Crystal & Space group & Theory & Result \\
\hline
BaHgAsH & P4/nmm & LDA & conventional cell volume (Z = 2) 165.5 Å³; volume per atom 20.69 Å³ \\
Al₃BN₄ & Cm & PBEsol & conventional cell volume 148.9 Å³; number of atoms in the cell 16 \\
BaLu2MnO5 & Pnma & r2SCAN+U & conventional cell volume 489.2 Å³; number of formula units Z 4; volume per atom 13.59 Å³ \\
Au6In2BiSb3 & Pm & PBEsol & conventional cell volume 276.6 Å³; number of atoms in the cell 12 \\
MgPdAuSn & F-43m & r2SCAN & conventional cell volume (Z = 4) 285.8 Å³ \\
Mg5Se4S & Cmc21 & HSEsol & conventional cell volume 1004 Å³; number of atoms in the cell 40 \\
O₆Si₂Sn & C2 & MACE-MPA-0 (machine-learned potential) & conventional cell volume (Z = 2) 268.1 Å³ \\
α-GaLi₅O₄ & - & r2SCAN & conventional cell volume (80 atoms) 753.6 Å³ \\
scheelite F₄GdLi & - & r2SCAN & conventional cell volume (24 atoms) 297.1 Å³ \\
L12 LuPt₃ & Pm-3m & optB86b-vdW & conventional cell volume (4 atoms) 66.77 Å³ \\
rock-salt LaSe & Fm-3m & PBE & conventional cell volume 227.9 Å³; number of formula units Z 4 \\
BeCdS₂Te₂Zn₂ & Pm & HSE06 & conventional cell volume (Z = 1) 192.7 Å³ \\
InNiBr₃ (indium nickel bromide) & Pnma & PET-OMat-S (machine-learned potential) & conventional cell volume 549.6 Å³; number of formula units Z 4 \\
Sr₂Zn₂GaSi (strontium zinc gallium silicide) & Fmmm & r2SCAN+rVV10 & conventional cell volume (Z = 8) 1170 Å³ \\
NdCuO₃ (neodymium copper oxide) & R-3c & r2SCAN & conventional cell volume (hexagonal axes) 335.1 Å³; number of formula units Z 6 \\
InPu₂Cl₆ (indium plutonium chloride) & P-31m & r2SCAN+U & conventional cell volume (9 atoms) 308.7 Å³; volume per atom 34.30 Å³ \\
half-Heusler IrSnTa & - & HSE06 & conventional cell volume 235.7 Å³; number of atoms in the cell 12; volume per atom 19.64 Å³ \\
fcc Ir & Fm-3m & r2SCAN & conventional cell volume 57.21 Å³; number of atoms in the cell 4 \\
In2SeS & P-6m2 & r2SCAN+rVV10 & conventional cell volume 224.2 Å³; number of formula units Z 2; volume per atom 28.02 Å³ \\
Y₂O (yttrium oxide) & P6₃mc & MS-PBEl & conventional cell volume (6 atoms) 124.9 Å³ \\
Ba6SrI14 & R-3 & r2SCAN & conventional cell volume (hexagonal axes, Z = 3) 2984 Å³; volume per atom 47.37 Å³ \\
Sb₃SiZr₅ & P6₃/mcm & r2SCAN & conventional cell volume 377.5 Å³; number of formula units Z 2 \\
U-Ni-Al compound U₂Ni₃Al & P6₃/mmc & PBEsol & conventional cell volume (12 atoms) 174.7 Å³ \\
LaI₃ (lanthanum iodide) & R-3 & LDA & conventional cell volume (hexagonal axes) 1052 Å³; number of formula units Z 6; volume per atom 43.85 Å³ \\
V₃C (vanadium carbide) & Cmcm & r2SCAN & conventional cell volume (16 atoms) 171.5 Å³; volume per atom 10.72 Å³ \\
Ta-Pd-Rh-Pt compound Ta₆PdRhPt₄ & I4/mmm & PBEsol & conventional cell volume (Z = 2) 378.4 Å³; volume per atom 15.77 Å³ \\
AtO₂Sb & Cmcm & rVV10 & conventional cell volume (Z = 4) 346.7 Å³ \\
Li₃TaS₄ (lithium tantalum sulfide) & P-43m & r2SCAN+rVV10 & conventional cell volume 216.1 Å³; number of atoms in the cell 8 \\
Li2LaNi & Cmcm & PBEsol & conventional cell volume (16 atoms) 315.3 Å³ \\
ZnGeP2 & Pmc21 & r2SCAN & conventional cell volume 159.1 Å³; number of atoms in the cell 8; volume per atom 19.89 Å³ \\
O₁₀Sr₄Th & I4/m & r2SCAN & conventional cell volume 423.6 Å³; number of formula units Z 2 \\
AsP₂ReTaW & Cm & MACE-MPA-0 (machine-learned potential) & conventional cell volume (24 atoms) 358.7 Å³; volume per atom 14.94 Å³ \\